Q: What does r2SCAN meta-GGA give for La6CoIr2Pd in R3?
A: The hull distance is 89 meV atom⁻¹, the cohesive energy Ec is 5.17 eV/atom, the total density of states (TDOS) at EF is 0.68 per eV per atom, the bare electronic specific heat coefficient γ is 16.0 mJ/(mol K²), the mass per unit volume is 7.76 g/cc and the ΔHf (incl. SOC) is -0.490 eV/atom.

Q: What does r2SCAN meta-GGA give for orthorhombic Ag1 Ir1 O4 Pd1 in Imma?
A: The hull distance is 121 meV atom⁻¹, the cohesive energy Ec is 4.17 eV/atom, the total density of states (TDOS) at EF is 0.39 per eV per atom, the bare electronic specific heat coefficient γ is 6.37 mJ/(mol K²), the mass per unit volume is 8.57 g/cc and the ΔHf (incl. SOC) is -0.560 eV/atom.